{"formula": "Nb2CSb", "sg": "R-3m", "xc": "MS1", "cell volume V (hexagonal axes) [Å³]": 190.4, "number of formula units Z": 3}
{"formula": "Os3Si", "sg": "Fm-3m", "xc": "HSE06", "conventional cell volume (Z = 4) [Å³]": 219.5}
{"formula": "Ti4Cd3S8Cl6", "sg": "C2/m", "xc": "r²SCAN+D4", "cell volume V (42 atoms) [Å³]": 921.1}
{"formula": "Mn2MoB4", "sg": "Immm", "xc": "revTPSS", "unit-cell volume [Å³]": 116.9, "number of atoms in the cell": 14}
{"formula": "Sr3Al2Se6", "sg": "I4/mmm", "xc": "PBEsol", "unit cell volume [Å³]": 578.4, "number of atoms in the cell": 22}
{"formula": "GaIn3N4", "sg": "P3m1", "xc": "SevenNet-l3i5 (machine-learned potential)", "conventional cell volume [Å³]": 120.1, "number of formula units Z": 1}
{"formula": "TlPt5", "sg": "Cmmm", "xc": "GAM", "unit cell volume (12 atoms) [Å³]": 203.2}
{"formula": "In7Bi", "sg": "Fm-3m", "xc": "r2SCAN", "cell volume [Å³]": 876.2, "number of formula units Z": 4}
{"formula": "Al2ZnS2TeSe", "sg": "P1", "xc": "PBEsol+U", "unit cell volume (Z = 1) [Å³]": 163.7}
{"formula": "Al2Pt3Ir2P", "sg": "P-42m", "xc": "PBE", "volume of the conventional unit cell (Z = 2) [Å³]": 237.9}
{"formula": "PbCaAg2Br6", "sg": "R3", "xc": "MACE-MPA-0 (machine-learned potential)", "unit cell volume (hexagonal axes) [Å³]": 957.6, "number of atoms in the cell": 30}
{"formula": "Ag3CuBr4", "sg": "P-43m", "xc": "PET-MAD-S 1.6 (machine-learned potential)", "volume of the unit cell [Å³]": 225.8, "number of formula units Z": 1, "volume per atom [Å³]": 28.23}
{"formula": "TaZr2Te6", "sg": "C2/m", "xc": "rev-vdW-DF2", "conventional cell volume [Å³]": 516.1, "number of atoms in the cell": 18}
{"formula": "Cu3Zr4", "sg": "I4/mmm", "xc": "EAM (force field)", "volume of the conventional unit cell [Å³]": 242.6, "number of atoms in the cell": 14}
{"formula": "Ga2Li3", "sg": "R-3m", "xc": "PBEsol", "cell volume V (hexagonal axes, 15 atoms) [Å³]": 225.2}
{"formula": "GeNbTe6", "sg": "P-1", "xc": "r²SCAN+rVV10", "unit-cell volume [Å³]": 470.2, "number of formula units Z": 2}
{"formula": "MgSn2S3", "sg": "Immm", "xc": "AM05", "cell volume V [Å³]": 269.5, "number of formula units Z": 2, "volume per atom [Å³]": 22.46}
{"formula": "ZrInCuTe3", "sg": "Pnma", "xc": "r²SCAN+rVV10", "cell volume V (24 atoms) [Å³]": 671.0}
{"formula": "SnAgPtMn", "sg": "F-43m", "xc": "PBEsol", "volume of the unit cell (16 atoms) [Å³]": 265.6}
{"formula": "AgCO3", "sg": "R-3c", "xc": "r2SCAN", "conventional cell volume (hexagonal axes) [Å³]": 342.0, "number of atoms in the cell": 30}
{"formula": "SrCaNCl", "sg": "P21/m", "xc": "r²SCAN+rVV10", "cell volume V [Å³]": 165.4, "number of formula units Z": 2}
{"formula": "AlPtGe", "sg": "F-43m", "xc": "r2SCAN", "cell volume [Å³]": 208.1, "number of atoms in the cell": 12, "volume per atom [Å³]": 17.34}
{"formula": "SrPbO2", "sg": "P21/m", "xc": "r²SCAN+rVV10", "conventional cell volume [Å³]": 154.2, "number of formula units Z": 2}
{"formula": "ZnCdBa2O2S2", "sg": "P3m1", "xc": "r²SCAN+rVV10", "volume of the conventional unit cell [Å³]": 178.9, "number of formula units Z": 1}
{"formula": "VFe", "sg": "Pm-3m", "xc": "MACE-MPA-0 (machine-learned potential)", "conventional cell volume [Å³]": 23.72, "number of formula units Z": 1}
{"formula": "sodium bismuthate (NaBiO3)", "sg": "P-31c", "xc": "HSE06", "unit cell volume [Å³]": 293.6, "number of formula units Z": 4, "volume per atom [Å³]": 14.68}
{"formula": "AuLiS", "sg": "Cmcm", "xc": "HSE06", "cell volume V [Å³]": 272.9, "number of atoms in the cell": 12}
{"formula": "Ni2Ir3RuSi3", "sg": "P3m1", "xc": "PBEsol", "volume of the conventional unit cell [Å³]": 126.6, "number of atoms in the cell": 9}
{"formula": "CdPb3S2Se2", "sg": "R-3m", "xc": "MACE-MPA-0 (machine-learned potential)", "unit-cell volume (hexagonal axes) [Å³]": 642.5, "number of atoms in the cell": 24}
{"formula": "Sr2CaSbBr2Cl", "sg": "P4/mmm", "xc": "r2SCAN", "conventional cell volume (7 atoms) [Å³]": 247.9, "volume per atom [Å³]": 35.41}
{"formula": "Nb2Ba4O9", "sg": "P6_3/m", "xc": "r2SCAN", "unit cell volume (Z = 2) [Å³]": 531.6, "volume per atom [Å³]": 17.72}
{"formula": "Y4CaSb4Te", "sg": "P4/nmm", "xc": "r2SCAN", "unit cell volume (20 atoms) [Å³]": 607.8}